DFT results

1. tungsten phosphide (WP) (P-6m2, no. 187): DFT-r2SCAN orientation-averaged linear thermal expansion coefficient α_L(300 K) 5.175 ×10⁻⁶ K⁻¹, Grüneisen constant γ at 300 K 1.569, isobaric heat capacity C_p at T = 300 K 43.50 J/(mol K), third-law entropy at 298.15 K 47.92 J/(mol K)
2. mercury palladium platinum oxide (HgPd2PtO6) (Cmmm, no. 65): DFT-r2SCAN convex hull distance ΔE_hull 35 meV/atom, energy of cohesion 3.70 eV/atom, DOS at E_F 0.15 per eV per atom, bare Sommerfeld coefficient 3.6 mJ/(mol K²), mass per unit volume 9.95 g cm⁻³, heat of formation with spin-orbit effects included -0.561 eV/atom
3. LaCu5Ga7 intermetallic (Imm2, no. 44): DFT-r2SCAN convex hull distance ΔE_hull 46 meV/atom, energy of cohesion 3.59 eV/atom, DOS at E_F 0.25 per eV per atom, bare Sommerfeld coefficient 7.5 mJ/(mol K²), mass per unit volume 7.90 g cm⁻³
4. Ag3In intermetallic (Pmm2, no. 25): DFT-r2SCAN convex hull distance ΔE_hull 23 meV/atom, energy of cohesion 2.78 eV/atom, DOS at E_F 0.28 per eV per atom, bare Sommerfeld coefficient 2.60 mJ/(mol K²), mass per unit volume 9.86 g cm⁻³
5. Hf2Co intermetallic (I4/mcm, no. 140): PBEsol+DMFT electronic specific heat coefficient 8.889 mJ/(mol K²)
6. glassy Si29Te39S32: r2SCAN+rVV10 (remark: a learned potential made the glass) vibrational entropy (300 K) 4.22 k_B per atom, ZPE 40.9 meV/atom
7. Ti2AgPdGa2 intermetallic (P-6m2, no. 187): PBEsol+DMFT electronic specific heat coefficient 14.256 mJ/(mol K²)
8. Mo2GaC MAX phase: PBEsol+DMFT electronic specific heat coefficient 5.836 mJ/(mol K²)